At the r²SCAN level, Ca2Co2Ga3 (C2/m) shows a principal EFG component Vzz at the Ca site of -3.61 ×10²¹ V/m², a Ca quadrupolar asymmetry parameter ηQ of 0.55, an absolute value of the nuclear quadrupole coupling constant of calcium of 3.56 MHz, a position of the highest-frequency peak in the calcium NQR spectrum of 0.739 MHz, a principal EFG component Vzz at the Co site of 5.00 ×10²¹ V/m² and a Co quadrupolar asymmetry parameter ηQ of 0.90. At the r²SCAN level, Sr2Cu4GeAs3 (P-4m2) shows a principal EFG component Vzz at the Sr site of 1.90 ×10²¹ V/m², a Sr quadrupolar asymmetry parameter ηQ of 0.64, an absolute value of the nuclear quadrupole coupling constant of strontium of 14.0 MHz, a position of the highest-frequency peak in the strontium NQR spectrum of 2.26 MHz, a principal EFG component Vzz at the Ge site of -17.9 ×10²¹ V/m² and a Ge quadrupolar asymmetry parameter ηQ of 0.00.